## LiVTiSe4 [Cm]
GGA-PBEsol results
bulk modulus: 39 GPa

## C13H9BCl3N [P-1]
r2SCAN+rVV10 results
bulk modulus: 13 GPa

## Y4Ru2Ag [R-3m]
r²SCAN results
bulk modulus: 85 GPa

## orthorhombic barium silver hafnium selenide BaAg2HfSe4 [I222, no. 23]
r2SCAN+rVV10 results
bulk modulus: 37 GPa

## rhombohedral Sc2GeTe [R3m, no. 160]
GGA-PBEsol results
bulk modulus: 73 GPa

## TaIrO4 [Pmn21]
MACE-MPA-0 (machine-learned potential) results
bulk modulus: 213 GPa

## orthorhombic intermetallic V5Mo [Cmmm, no. 65]
r²SCAN results
bulk modulus: 169 GPa

## cubic yttrium magnesium nitride Y3MgN [Pm-3m, no. 221]
r²SCAN results
bulk modulus: 76 GPa

## orthorhombic BaZn2Si2O7 [Cmcm, no. 63]
r²SCAN results
bulk modulus: 97 GPa

## rhombohedral CdZn4S3Se2 [R3m, no. 160]
GGA-PBEsol results
bulk modulus: 68 GPa

## monoclinic BiMnTeO6 [P21/c, no. 14]
r2SCAN+U results
bulk modulus: 113 GPa

## triclinic C9H11ClN2O [P-1, no. 2]
r2SCAN+rVV10 results
bulk modulus: 14 GPa

## tetragonal magnesium nickel oxide MgNiO2 [P42/mmc, no. 131]
r2SCAN+U results
bulk modulus: 189 GPa

## tetragonal scandium zirconium antimonide ScZrSb2 [P4/mmm, no. 123]
r2SCAN+rVV10 results
bulk modulus: 87 GPa

## orthorhombic palladium tantalum oxide PdTa2O6 [Immm, no. 71]
r2SCAN+rVV10 results
bulk modulus: 217 GPa

## tetragonal strontium yttrium antimonide SrYSb [I4/mmm, no. 139]
r2SCAN+rVV10 results
bulk modulus: 42 GPa

## orthorhombic lanthanum indium oxide LaInO3 [Imma, no. 74]
r²SCAN results
bulk modulus: 152 GPa

## monoclinic intermetallic Co2Ni8Rh [C2/m, no. 12]
r²SCAN results
bulk modulus: 224 GPa

## orthorhombic LuTaN2O [Pmc21, no. 26]
MACE-MPA-0 (machine-learned potential) results
bulk modulus: 157 GPa

## Li4Rh4PbSi3 [I4mm]
GGA-PBEsol results
bulk modulus: 60 GPa

## delafossite CoPdO2
AM05, Reuss's bound, as under hydrostatic pressure results
bulk modulus: 221 GPa
experiment: bulk modulus = 224 GPa (delafossite, 3rd-order Birch-Murnaghan fit, high-pressure XRD)

## tetragonal intermetallic LiVPt2 [P4/mmm, no. 123]
MACE-MPA-0 (machine-learned potential) results
bulk modulus: 132 GPa

## perovskite-type LaRh3B
DFT-LDA results
bulk modulus: 200 GPa

## tetragonal cadmium mercury zinc telluride Cd2Hg2ZnTe5 [I-4m2, no. 119]
MACE-MPA-0 (machine-learned potential) results
bulk modulus: 37 GPa